Simulation summary

crystal & symmetry & theory & remark & result \\
\hline
Cu2Sb & I4/mmm & GGA-PBEsol & - & bulk resistivity at room temperature 11.4 μΩ-cm \\
BeZn$_2$S$_2$Se & No. 156 & GGA-PBEsol & - & Debye temperature from elastic constants 369.8 K \\
In$_2$SeS & No. 160 & LDA & - & calculated energy gap 0.42 eV \\
TlInPo2 & I4/mcm & r2SCAN+rVV10 & - & calculated energy gap 0.31 eV \\
Cs$_2$Ti$_3$Te$_6$ & No. 162 & r²SCAN & - & crystallographic density D$_x$ 5.07 g/cm3; decomposition energy (negative if stable) 39 meV atom⁻¹; cohesive energy 3.64 eV atom⁻¹; density of states at the Fermi energy 0.44 per eV per atom \\
Pt$_2$Ag$_3$Au$_4$ & No. 12 & r2SCAN+rVV10 & - & crystallographic density D$_x$ 16.75 g/cm3; decomposition energy (negative if stable) 31 meV atom⁻¹; cohesive energy 4.15 eV atom⁻¹; density of states at the Fermi energy 0.34 per eV per atom \\
KScSe$_2$ & No. 166 & r²SCAN & without LO-TO splitting & highest-frequency Γ mode without LO–TO splitting 279 1/cm \\
UTiB4 & P6/mmm & r²SCAN & the magnetic order is undecided & net spin moment 0.18 μB/atom \\
SrCa$_2$P$_2$ & No. 194 & HSEsol & - & calculated E$_g$^dir 2.06 eV; crystallographic density D$_x$ 2.69 g/cm3; decomposition energy (negative if stable) 62 meV atom⁻¹ \\
Ca10V6O25 & P-6 & HSE06 & - & calculated energy gap 3.77 eV \\
Zr$_6$AuPb & No. 200 & r²SCAN & - & crystallographic density D$_x$ 9.06 g/cm3; decomposition energy (negative if stable) -9 meV atom⁻¹; cohesive energy 5.37 eV atom⁻¹; density of states at the Fermi energy 0.39 per eV per atom \\
RbBaInI$_4$ & No. 24 & r2SCAN+rVV10 & - & orientation-averaged dn/dp 52.54 10⁻³ per GPa; highest photoelastic stress coefficient 30.8 per TPa; largest longitudinal-mode acousto-optic figure of merit 98.78 10⁻¹⁵ s³/kg; highest value of the Brillouin figure n⁷p²/(ρv) 1061.9 10⁻⁹ m² s/kg \\